Calculated properties

DFT (LDA) gives NiAl2 [Fm-3m] a calculated energy gap of 0.00 eV.

DFT-r2SCAN predicts that ordered Sc2Ge0.5Si0.5N [No. 187] has an electric field gradient (EFG) Vzz at nitrogen nuclei of 0.26 ×10²¹ V/m², an EFG asymmetry parameter η at the N site of 0.00, an unsigned quadrupole coupling constant (QCC) of N of 0.127 MHz and a N NQR frequency ν_NQR (highest line) of 0.095 MHz.

DFT-r2SCAN gives GeNiPt2 [No. 69] a G of 62.0 GPa, an elastic modulus of 170 GPa, a Poisson's coefficient ν of 0.37, a crystal density of 15.6 g/cc, a bulk modulus −V(∂P/∂V) of 211 GPa and an A^U of 0.69.

r2SCAN+rVV10 shifted to the HSE06 gap gives C14H10O8 [No. 15] a calculated onset energy in excess of the band gap Eg of 0.11 eV, a coefficient of direct absorption for 589 nm light of 0.81 per μm and a theoretical maximum power conversion efficiency of a 0.5 μm thick solar cell from direct absorption of 18.5 %.

r2SCAN with spin–orbit coupling predicts that electrons in Bi2Pd4Sb2Zr3 [No. 121] (remark: The undoped crystal's own electrons and holes change the coefficient by 10 μV/K or more up to 10¹⁸ per cm³ at 600 K and up to 10¹⁹ at 900 K, and the second set's often at heavier doping and lower temperature too. Those values hang on the gap, and on giving electrons and holes the same relaxation time. HSE06 gives these bands a gap of 0.58 eV) has a (S²σ/τ)_max at T = 300 K subject to abs(S) ≥ 100 μV/K of 2.6 ×10¹⁰ W/(m K² s).

DFT-r2SCAN predicts that a lithium–tin defect pair (LiGa–SnGa) in beta-Ga2O3 has an E_bind (Li_Ga^+ + Sn_Ga^+ → (Li_Ga-Sn_Ga)^2+, isolated defects minus complex) of -0.07 eV, an E_bind (Li_Ga^0 + Sn_Ga^+ → (Li_Ga-Sn_Ga)^+, isolated defects minus complex) of 0.24 eV, an E_bind (Li_Ga^- + Sn_Ga^+ → (Li_Ga-Sn_Ga)^0, isolated defects minus complex) of 0.59 eV and an E_bind (Li_Ga^2- + Sn_Ga^+ → (Li_Ga-Sn_Ga)^-, isolated defects minus complex) of 0.97 eV.

DFT (LDA) gives AuHfMgZn [No. 216] a formation energy of -0.42 eV per atom.

DFT-r2SCAN gives Ca4RhCu [C2/c] a plasma frequency of 2.69 eV, an rms Fermi velocity ⟨v_F²⟩^(1/2) of 3.73 ×10⁵ m/s, a λ × ρ0 of 27.1 ×10⁻¹⁶ Ω m², a lowest plasma frequency ωp of 2.49 eV, a largest principal plasma frequency of 3.03 eV and a ρλ product along the best axis of 22.0 ×10⁻¹⁶ Ω m².

r2SCAN+rVV10 gives a-Al2O3–La2O3 (53 mol% Al2O3, 47 mol% La2O3) (remark: a learned potential made the glass) a k_min(300 K) in the Cahill-Pohl model of 0.90 W/(m·K), a Cahill-Pohl minimum thermal conductivity at high temperature of 1.0 W/(m·K), a compressional wave velocity of 5.23 km/s and a transverse sound velocity vt of 2.72 km/s.

DFT-r2SCAN predicts that VRh2Pt [Amm2] has a V 3d electron count per atom (filled states) of 3.8, a normalized first moment of the occupied V 3d projected density of states about EF of -2.47 eV, a Rh 4d electron count per atom (filled states) of 8.2, a normalized first moment of the occupied Rh 4d projected density of states about EF of -3.22 eV, a Pt 5d electron count per atom (filled states) of 8.8 and a normalized first moment of the occupied Pt 5d projected density of states about EF of -4.41 eV.

DFT-HSE06 predicts that BrI2Zr [No. 63] has a calculated direct gap Eg^dir of 0.95 eV.

PET-OMAD-S (machine-learned potential) predicts that Au2Ga3Zn [No. 224] has a formation energy of -0.23 eV per atom.